According to HSE06 with r2SCAN's spin-orbit shift, 1L-Mg(OH)2/1L-GaS has a theoretical energy gap of the bottom layer of 3.30 eV and a theoretical energy gap of the top layer of 4.69 eV.
According to r2SCAN+rVV10, AuCl (space group P42/ncm) has an average partial charge on gold by Bader partitioning of 0.33 e and an average partial charge on chlorine by Bader partitioning of -0.33 e.
At the r2SCAN+U level, U2(C2O4)F6·2H2O (space group C2/c) shows a mean atoms-in-molecules (AIM) basin volume for U of 15.3 Å^3, a mean atoms-in-molecules (AIM) basin volume for H of 1.8 Å^3, a mean atoms-in-molecules (AIM) basin volume for C of 5.2 Å^3, a mean atoms-in-molecules (AIM) basin volume for O of 16.1 Å^3 and a mean atoms-in-molecules (AIM) basin volume for F of 13.3 Å^3.
At the r2SCAN meta-GGA level, RhIrPt14 (space group Amm2) shows a DOS(EF) of 1.58 per eV per atom.
According to r2SCAN meta-GGA, Ca2InAl (space group Amm2) has a first-neighbor distance r(In–Al) of 2.87 Å, a first-neighbor distance r(Ca–Al) of 3.25 Å and a first-neighbor distance r(Ca–In) of 3.26 Å.
At the r2SCAN meta-GGA level, the niobium 3d core state in niobium monophosphide (space group I41md) (reference: niobium, in space group 229) shows a core-electron binding energy (CEBE) measured from the Fermi level of 203.25 eV, a BE shift of 0.95 eV, a core-level shift in the initial-state approximation of 0.90 eV and a final-state part of the XPS binding energy shift of 0.06 eV.
At the DFT (PBEsol) level, LaCmCl6 (space group P-6) shows an enthalpy of formation of -2.37 eV/atom.
According to r2SCAN+U, CoFe2(AsO4)2(OH)2·4H2O (space group P21/c) has a cell volume per atom of 9.5 Å³/atom.
According to r2SCAN meta-GGA, SmPdAl (space group Pnma) has a hyperbolic bandwidth of 0.00 eV and a ⟨ε2^inter⟩ (800–2500 nm) of 39.
At the r2SCAN+U level, Cu2NiO4 (space group I41/a) shows a Vzz(Cu) of -7.88 ×10²¹ V/m², a Cu quadrupolar asymmetry parameter ηQ of 0.28, an absolute value of eQV_zz/h at the copper nucleus of 41.9 MHz, a highest zero-field quadrupole resonance frequency of the Cu nuclei of 21.2 MHz, a Vzz(Ni) of 10.2 ×10²¹ V/m² and a Ni quadrupolar asymmetry parameter ηQ of 0.00.
At the r2SCAN with HSE06 band edges level, interstitial As in luzonite Ga3AlAs4 (space group P-43m) (in the growth that favours it most) shows a charge-state +3 formation energy (EF at the VB maximum) of 3.25 eV, a charge-state +2 formation energy (EF at the VB maximum) of 3.07 eV, a charge-state +1 formation energy (EF at the VB maximum) of 2.87 eV, a charge-state 0 formation energy (EF at the VB maximum) of 3.77 eV and a charge-state -1 formation energy (EF at the VB maximum) of 4.70 eV.
According to r2SCAN meta-GGA, BaPtSn3 (space group I4mm) has a G of 31.4 GPa, a tensile modulus of 81.6 GPa, a Poisson coefficient of 0.30, a ρ of 8.42 g/cm³, an inverse volume compressibility of 68.3 GPa and a universal anisotropy index A^U of 0.01.
At the r2SCAN+rVV10 with HSE06 band edges level, interstitial P in 2H-MoS2 (space group P63/mmc) shows a N_unpaired (q = +2) of 1, a N_unpaired (q = +1) of 0.00 and a N_unpaired (q = -1) of 0.00.
At the r2SCAN meta-GGA level, the (20-21) Hf2Nb2Mn6GaAl surface (space group P-3m1) shows an E_surf of 2.19 J/m².
At the r2SCAN meta-GGA level, the (001) ScPt5Al2 surface (space group I4/mmm) shows an E_surf of 1.91 J/m².
According to r2SCAN meta-GGA, SrAu2O4 (space group I41/a) has a Sr root mean square displacement (1D RMSD) at 298 K of 0.083 Å, an Au root mean square displacement (1D RMSD) at 298 K of 0.066 Å and an O root mean square displacement (1D RMSD) at 298 K of 0.084 Å.